Mg2SSe (P-4m2) by rSCAN => unit cell volume 97.01 Å³, number of atoms in the cell 4
SmCo3B2 (P6/mmm) by OFR2 (remark: doubtful) => unit cell volume 64.39 Å³, number of atoms in the cell 6
TiFeNiGa (F-43m) by PBEsol (remark: not the ground state) => unit cell volume (16 atoms) 193.3 Å³, volume per atom 12.08 Å³
Sc6Hf2N (Fm-3m) by PBEsol => unit cell volume 737.6 Å³, number of formula units Z 4, volume per atom 20.49 Å³
Y2Ag2S2TeSe (P1) by PBEsol => unit cell volume 186.6 Å³, number of formula units Z 1
rhombohedral elemental bismuth by RPBE => unit cell volume (hexagonal axes) 234.2 Å³, number of atoms in the cell 6
CdZn3S2Se2 (Amm2) by MACE-MPA-0 (machine-learned potential) => unit cell volume (16 atoms) 374.6 Å³, volume per atom 23.41 Å³
Mg3ZnO4 (P4/mmm) by rigid-ion Morse (force field) => unit cell volume 75.28 Å³, number of atoms in the cell 8